First-principles data

Calculations on In₄Sn (P3̄m1, No. 164) with r2SCAN+rVV10 yield a cell volume per atom of 26.0 Å3/atom. Calculations on Si2GeC (P-4m2) with PET-OMAD-S (machine-learned potential) yield a cell volume per atom of 15.0 Å3/atom.